DFT results

In2AlAs2Sb (I-4m2) / DFT (r2SCAN) / density 5.137 g/cm³ / mean distance to the nearest neighbour 2.604 Å / lattice constant a 4.318 Å / lattice constant c 18.31 Å / mean distance from the Al site to its 4 nearest neighbours 2.512 Å
CsBa2Ta3O10 (P4/mmm) / DFT (r2SCAN) / density 7.38 g/cm³ / energy above competing phases -4 meV/atom / cohesive energy 6.74 eV/atom
Sr3Mn2O7 (I4/mmm) / r2SCAN+U / density 5.56 g/cm³
monoclinic PdBi2 / DFT-PBE / density 11.09 g/cm³ / energy above competing phases -32 meV/atom / cohesive energy 3.16 eV/atom / states at Fermi level 0.39 per eV per atom; vs experimental value: density = 11.65 g/cm³ (α, X-ray density)
tetragonal TlInTe2 (I4/mcm) / r2SCAN+rVV10 / density 7.23 g/cm³ / energy above competing phases -82 meV/atom
RbAlSe2 (C2/c) / r2SCAN+rVV10 / density 3.65 g/cm³ / cohesive energy 3.83 eV/atom
Pd2CuZn (Fm-3m) / DFT (r2SCAN) / density 10.51 g/cm³ / energy above competing phases -17 meV/atom / cohesive energy 3.81 eV/atom / states at Fermi level 0.16 per eV per atom
La3O4 (P-3m1) / DFT-PBEsol / density 6.37 g/cm³